Simulation summary

Task: estimate the LDA result for GaNa8NbO8 in C2/m, #12.
Answer: volume of the conventional unit cell 517.2 Å³ and number of atoms in the cell 36